Calculated properties

Formula	Space group	Case	Method	Result
Ca4SbPO	I4mm	-	DFT-r2SCAN	stiffness coefficient c11 120 GPa; stiffness coefficient c12 29.8 GPa; stiffness coefficient c13 27.6 GPa; stiffness coefficient c33 95.8 GPa; stiffness coefficient c44 37.1 GPa; stiffness coefficient c66 43.6 GPa
SrCaAgZn	Amm2	-	DFT-r2SCAN	reflectance at 450 nm 61 %; reflectance at 550 nm 71 %; reflectance at 633 nm 67 %; reflectance at 650 nm 68 %
InSnO3	P-31m	-	SevenNet-l3i5 (machine-learned potential)	V/N 17.8 Å^3/atom
Cs3AuO(10-10)	P6_3/mmc	-	r²SCAN+rVV10	surface ionization energy 3.00 eV
YScO3	P63cm	-	DFT-r2SCAN	DOS effective mass m_d* of the conduction band 3.9 m₀; conduction band effective density of states N_c at 300 K 2e+20 per cm³; gap to the next-higher conduction band 0.00 eV; hole eff. mass 2.4 m₀; m_dh* 2.5 m₀; effective density of states for holes at T = 300 K 9.7e+19 per cm³
Cs2NaCrCl6	Fm-3m	-	DFT-HSE06	E_f -1.87 eV atom⁻¹
Cr4MnRh15	P4/mmm	-	DFT-r2SCAN	number of 3d electrons per chromium atom in filled states 4.9; barycentre of the filled part of the Cr 3d band referenced to the Fermi energy -2.41 eV; number of 3d electrons per manganese atom in filled states 5.5; barycentre of the filled part of the Mn 3d band referenced to the Fermi energy -3.19 eV; number of 4d electrons per rhodium atom in filled states 8.2; barycentre of the filled part of the Rh 4d band referenced to the Fermi energy -3.03 eV
Ta2NiRuSn2	I-42d	-	HSE06 + SOC	σ/τ at zero doping and T = 300 K 5.5e-06 ×10¹⁸ per Ω m s; σ/τ at zero doping and T = 600 K 0.0088 ×10¹⁸ per Ω m s; σ/τ at zero doping and T = 900 K 0.15 ×10¹⁸ per Ω m s
NaF2	Immm	-	r²SCAN shifted to the HSE06 gap	long-wavelength refractive index 1.69; ε_inf 2.85; RI at 589 nm 1.80; static electronic birefringence 0.997; Δn at 589 nm 1.239; direct-transition absorption onset at α = 1 × 10⁴ cm⁻¹ 4.01 eV
As4GeS8	F-43m	at 3 GPa	DFT-PBEsol	median optical excitation energy 3.498 eV
V2H	I4_1/amd	-	DFT-r2SCAN	ε_2^inter(3 eV) 21; ε_2^inter(5 eV) 7.8
YAg3Te3	R-3	-	r²SCAN+rVV10	mean energy of the filled tellurium 5p states measured from the valence band edge -2.83 eV
Sr8In2Sn	Immm	-	DFT-r2SCAN	number of 5p electrons per tin atom in filled states 4.3; barycentre of the filled part of the Sn 5p band referenced to the Fermi energy -1.72 eV
NdCrOSe2	C2/m	at 300 K	DFT-r2SCAN	cubic-to-harmonic force ratio in percent at classical thermal displacements 16; Γ_4ph as a percentage of Γ_total for heat-carrying phonons 6; percentage contribution of tunneling to thermal conductivity 2
Cr4ZnGaC2	P-6m2	-	DFT-PBEsol	net magnetic moment μ 0.00 μB per atom
CaFeF5	C2/c	-	r²SCAN+U	maximum on-site magnetic moment 4.05 μB; J_s 0.00 T; energetic preference for ferromagnetism over the lowest-lying alternative ordering -37 meV per magnetic atom